According to r2SCAN+rVV10, Be(0001) on Ta-ended Ta2N(0001) (ε-Fe2N structure) (remark: this method failed its lab check) has a work of separation of 4.84 J/m2, an adhesion work (no more than twice the surface energy of the metal) of 3.99 J/m2 and an angle of contact of 0 deg.
According to r2SCAN+rVV10, ZnF₂(100) on a CaSc₂O₄(001) substrate has a work of separation of 1.98 J/m2, a minimum interfacial distance of 2.04 Å and an interface dipole of 1.57 eV.
At the r2SCAN+rVV10 level, CaZnF₄(112) on a BeS(110) substrate shows a work of separation of 1.18 J/m2, a minimum interfacial distance of 1.53 Å and an interface dipole of -0.66 eV.
At the r2SCAN+rVV10 level, NaTmS₂(101̄4) on a ThNiSn(110) substrate shows a work of separation of 0.88 J/m2, a minimum interfacial distance of 2.91 Å and an interface dipole of -0.32 eV.